DFT results

r²SCAN+rVV10 predicts that wurtzite mercury(II) sulfide in P6<sub>3</sub>mc has a net magnetisation of 0.00 μB per formula unit.

DFT (PBE) predicts that Sc<sub>2</sub>Co<sub>17</sub>B<sub>3</sub> in R-3m (remark: another spin order may be lower) has a net magnetisation of 21.10 μB per formula unit.

DFT (r2SCAN) predicts that ScSb<sub>15</sub>O<sub>24</sub> in Pm has a net magnetisation of 0.00 μB per formula unit.

DFT (r2SCAN) gives AuSc₃N in Pm3̄m (remark: the magnetic order is undecided) a net magnetisation of 0.73 μB per formula unit.

r²SCAN+U predicts that Na<sub>2</sub>V<sub>3</sub>O<sub>7</sub> in P-3 (remark: the magnetic order is undecided) has a net magnetisation of 3.0 μB per formula unit.

DFT (r2SCAN) predicts that Pt<sub>2</sub>InBi in P-6m2 has a net magnetisation of 0.00 μB per formula unit.

DFT (PBEsol) gives Eu<sub>2</sub>Pd<sub>4</sub>AsP<sub>3</sub> in Amm2 (remark: another spin order may be lower) a net magnetisation of 13.30 μB per formula unit.

DFT (r2SCAN) gives Y2Sc3Ni3 in P21/c a net magnetisation of 0.00 μB per formula unit.

PBE+U predicts that Ba<sub>3</sub>VMn<sub>2</sub>O<sub>9</sub> in R-3m (remark: another spin order may be lower) has a net magnetisation of 7.01 μB per formula unit.

r²SCAN+rVV10 predicts that SrSn<sub>2</sub> in P-3m1 has a net magnetisation of 0.00 μB per formula unit.

HSE06+D3 predicts that BeGeAs2 in I-42d has a net magnetisation of 0.00 μB per formula unit.

DFT (PBE) predicts that C15 Laves phase BaPd<sub>2</sub> in Fd-3m has a net magnetisation of 0.00 μB per formula unit.

rSCAN predicts that TiNbO<sub>4</sub> in I-4m2 has a net magnetisation of 0.66 μB per formula unit.

DFT (r2SCAN) predicts that Mn<sub>8</sub>Co<sub>3</sub>Ni<sub>5</sub> in Pm-3m has a net magnetisation of 37.03 μB per formula unit.

DFT (PBE) gives ScBC<sub>5</sub> in Pmc2<sub>1</sub> a net magnetisation of 0.00 μB per formula unit.

DFT (r2SCAN) gives LaMnAl in Imma a net magnetisation of 0.00 μB per formula unit.

r²SCAN+U gives CuNi<sub>2</sub>CrO<sub>6</sub> in P-1 (remark: the magnetic order is undecided) a net magnetisation of 1.5 μB per formula unit.

SCAN predicts that FeGeN2 in P63/mmc (remark: another spin order may be lower) has a net magnetisation of 2.00 μB per formula unit.

r²SCAN+rVV10 gives RbTa<sub>3</sub>O<sub>6</sub> in P-62m a net magnetisation of 0.00 μB per formula unit.

hybrid DFT (HSE06) gives Fe<sub>2</sub>Ga<sub>2</sub>O<sub>5</sub> in P-3m1 (remark: another spin order may be lower) a net magnetisation of 8.11 μB per formula unit.

DFT (PBE) predicts that Li<sub>4</sub>Y<sub>3</sub>Mg<sub>3</sub>Si<sub>4</sub> in Immm has a net magnetisation of 0.00 μB per formula unit.

hybrid DFT (HSE06) gives In<sub>2</sub>SbP in P-4m2 a net magnetisation of 0.00 μB per formula unit.

DFT (PBE) gives BeB4 in Fmm2 a net magnetisation of 0.00 μB per formula unit.

HISS predicts that HoNiBi in F-43m (remark: other calculations of this phase find no net moment) has a net magnetisation of 3.52 μB per formula unit.